1. MgRhCoSi (space group F-43m): MACE-MPA-0 (machine-learned potential) shear modulus (Hill average) 73.13 GPa, Young's modulus (Hill average) 192.7 GPa, elastic constant C11 277.3 GPa, elastic constant C12 125.5 GPa, elastic constant C44 71.35 GPa, Poisson's ratio (Hill average) 0.318
2. monoclinic HgBeZn2S2Se2 (space group P2): LDA volume 20 Å³ per atom
3. Sn$_{2}$NbSe$_{3}$Te$_{3}$ (space group P3m1): v2-sregTM density of states within about 0.2 eV of the Fermi level 0.495 states/eV per atom
4. C$_{6}$H$_{4}$Cu$_{2}$N$_{4}$S$_{2}$ (space group P2$_{1}$/c): r2SCAN+rVV10 shifted to the HSE06 gap theoretical onset above band gap 0.05 eV, onset of direct absorption at 10 per μm 3.33 eV, direct absorption at 589 nm 0.75 per μm, efficiency of an ideal solar cell 0.5 μm thick by direct absorption 19.6 %